First-principles data

When AuNi$_4$Tb (F$\bar{4}$3m) is calculated with DFT-r2SCAN, the bulk modulus B$_0$ is 161 GPa. When Pd$_3$PtV$_2$ (Pmm2) is calculated with DFT-r2SCAN, the bulk modulus B$_0$ is 192 GPa. We ran DFT-r2SCAN on CGeMn$_3$ (Pm$\bar{3}$m) and found that its bulk modulus B$_0$ is 100 GPa. We ran SevenNet-l3i5 (machine-learned potential) on AgMo$_4$ (I4/m) and found that its bulk modulus B$_0$ is 210 GPa.